First-principles data

Formula	Symmetry	Method	Result
cubic palladium vanadium sulfide (Pd₃VS₄)	P4̄3m, no. 215	r2SCAN	⟨q_Bader⟩(Pd) 0.26 e; ⟨q_Bader⟩(V) 1.45 e; ⟨q_Bader⟩(S) -0.56 e
triclinic C₂₈H₂₂N₄	P1̄, no. 2	r²SCAN+rVV10	⟨q_Bader⟩(C) 0.08 e; ⟨q_Bader⟩(H) 0.05 e; ⟨q_Bader⟩(N) -0.81 e
La3Rh2Cu2Si4	Immm	r2SCAN	⟨q_Bader⟩(La) 1.51 e; ⟨q_Bader⟩(Rh) -0.94 e; ⟨q_Bader⟩(Cu) -0.60 e; ⟨q_Bader⟩(Si) -0.36 e
BaAcF5	C2/c	r2SCAN	⟨q_Bader⟩(Ba) 1.74 e; ⟨q_Bader⟩(Ac) 2.47 e; ⟨q_Bader⟩(F) -0.84 e
trigonal Cs₃LuO₆Sb₂	P3̄m1, no. 164	r2SCAN	⟨q_Bader⟩(Cs) 0.82 e; ⟨q_Bader⟩(Lu) 2.27 e; ⟨q_Bader⟩(Sb) 1.71 e; ⟨q_Bader⟩(O) -1.36 e
TiV2Ir9	P4/mmm	r2SCAN	⟨q_Bader⟩(Ti) 1.65 e; ⟨q_Bader⟩(V) 1.42 e; ⟨q_Bader⟩(Ir) -0.50 e
hexagonal intermetallic ScMg₃	P6₃/mmc, no. 194	r2SCAN	⟨q_Bader⟩(Sc) 0.91 e
monoclinic Ag₂B₂NiO₆	C2/m, no. 12	r²SCAN+U	⟨q_Bader⟩(Ag) 0.88 e; ⟨q_Bader⟩(Ni) 1.46 e; ⟨q_Bader⟩(B) 2.41 e; ⟨q_Bader⟩(O) -1.34 e
GdAg2CrO4	P-3m1	r²SCAN+U	⟨q_Bader⟩(Ag) 0.52 e; ⟨q_Bader⟩(Gd) 2.06 e; ⟨q_Bader⟩(Cr) 1.86 e; ⟨q_Bader⟩(O) -1.24 e
orthorhombic lanthanum hafnium selenide (La₃HfSe₆)	Pnnm, no. 58	r²SCAN+rVV10	⟨q_Bader⟩(La) 1.77 e; ⟨q_Bader⟩(Hf) 2.02 e; ⟨q_Bader⟩(Se) -1.22 e
Na4Ho3BiO8	R-3m	r2SCAN	⟨q_Bader⟩(Na) 0.87 e; ⟨q_Bader⟩(Ho) 2.11 e; ⟨q_Bader⟩(Bi) 1.77 e; ⟨q_Bader⟩(O) -1.45 e
orthorhombic scandium zirconium nitride (Sc₄ZrN₅)	Immm, no. 71	r2SCAN	⟨q_Bader⟩(Sc) 1.84 e; ⟨q_Bader⟩(Zr) 2.18 e; ⟨q_Bader⟩(N) -1.91 e
orthorhombic intermetallic Pd₂Cu₃Ga₈	Cmmm, no. 65	r2SCAN	⟨q_Bader⟩(Pd) -0.85 e; ⟨q_Bader⟩(Cu) -0.27 e; ⟨q_Bader⟩(Ga) 0.32 e
YRhPdGe2	P4/nmm	r2SCAN	⟨q_Bader⟩(Y) 1.80 e; ⟨q_Bader⟩(Rh) -0.71 e; ⟨q_Bader⟩(Pd) -1.03 e; ⟨q_Bader⟩(Ge) -0.03 e
Sr8AgN2	C2/m	r²SCAN+rVV10	⟨q_Bader⟩(Sr) 0.76 e; ⟨q_Bader⟩(Ag) -1.85 e; ⟨q_Bader⟩(N) -2.11 e
Co5Ge3	C2/c	r2SCAN	⟨q_Bader⟩(Co) -0.03 e; ⟨q_Bader⟩(Ge) 0.05 e
Y5Te3	P63/mcm	r²SCAN+rVV10	⟨q_Bader⟩(Y) 1.12 e; ⟨q_Bader⟩(Te) -1.86 e
monoclinic lutetium hafnium fluoride (LuHfF₇)	P2₁, no. 4	r2SCAN	⟨q_Bader⟩(Lu) 2.42 e; ⟨q_Bader⟩(Hf) 2.94 e; ⟨q_Bader⟩(F) -0.77 e
trigonal ordered Rb₁.₅K₁.₅Bi	P3m1, no. 156	r²SCAN+rVV10	⟨q_Bader⟩(Rb) 0.65 e; ⟨q_Bader⟩(K) 0.70 e; ⟨q_Bader⟩(Bi) -2.03 e
monoclinic cesium rubidium fluoride (Cs₂Rb₃F₆)	C2/m, no. 12	r2SCAN	⟨q_Bader⟩(Cs) 0.93 e; ⟨q_Bader⟩(Rb) 0.90 e; ⟨q_Bader⟩(F) -0.76 e
monoclinic intermetallic La₂NiGa₃	Cm, no. 8	r2SCAN	⟨q_Bader⟩(La) 1.33 e; ⟨q_Bader⟩(Ni) -0.75 e; ⟨q_Bader⟩(Ga) -0.63 e
tetragonal intermetallic NiCu₂Al₄	I4/mmm, no. 139	r2SCAN	⟨q_Bader⟩(Ni) -2.21 e; ⟨q_Bader⟩(Cu) -1.91 e; ⟨q_Bader⟩(Al) 1.51 e
monoclinic intermetallic YHfPt₂	P2₁/m, no. 11	r2SCAN	⟨q_Bader⟩(Y) 1.78 e; ⟨q_Bader⟩(Hf) 1.77 e; ⟨q_Bader⟩(Pt) -1.77 e
tetragonal francium lead fluoride (Fr₂PbF₄)	I4/mmm, no. 139	r2SCAN	⟨q_Bader⟩(Fr) 0.92 e; ⟨q_Bader⟩(Pb) 1.56 e; ⟨q_Bader⟩(F) -0.85 e
monoclinic AsF₆Hg₂	C2/m, no. 12	r²SCAN+rVV10	⟨q_Bader⟩(Hg) 0.48 e; ⟨q_Bader⟩(As) 3.25 e; ⟨q_Bader⟩(F) -0.70 e
orthorhombic YFe₂CmO₆	Pmc2₁, no. 26	r²SCAN+U	⟨q_Bader⟩(Y) 2.25 e; ⟨q_Bader⟩(Fe) 1.89 e; average Bader charge of Cm 2.11 e; ⟨q_Bader⟩(O) -1.36 e
Cr7(PO4)6	P-1	r²SCAN+U	⟨q_Bader⟩(Cr) 1.80 e; ⟨q_Bader⟩(P) 3.89 e; ⟨q_Bader⟩(O) -1.50 e
rhombohedral cesium magnesium hydride (CsMgH₃)	R3̄m, no. 166	r2SCAN	⟨q_Bader⟩(Cs) 0.77 e; ⟨q_Bader⟩(Mg) 1.66 e; ⟨q_Bader⟩(H) -0.81 e
monoclinic rubidium protactinium plutonium telluride (Rb₂Pa₂PuTe₆)	C2/m, no. 12	r²SCAN+rVV10	⟨q_Bader⟩(Rb) 0.80 e; ⟨q_Bader⟩(Pa) 1.89 e; ⟨q_Bader⟩(Pu) 1.50 e; ⟨q_Bader⟩(Te) -1.15 e
hexagonal scandium copper phosphide (Sc₆CuP₂)	P6̄2m, no. 189	r2SCAN	⟨q_Bader⟩(Sc) 1.25 e; ⟨q_Bader⟩(Cu) -2.94 e; ⟨q_Bader⟩(P) -2.28 e
monoclinic lanthanum rhodium silicide (La₃Rh₄Si₂)	C2/m, no. 12	r2SCAN	⟨q_Bader⟩(La) 1.48 e; ⟨q_Bader⟩(Rh) -1.23 e; ⟨q_Bader⟩(Si) 0.25 e
BaLaI5	P21/m	r²SCAN+rVV10	⟨q_Bader⟩(Ba) 1.49 e; ⟨q_Bader⟩(La) 1.87 e; ⟨q_Bader⟩(I) -0.67 e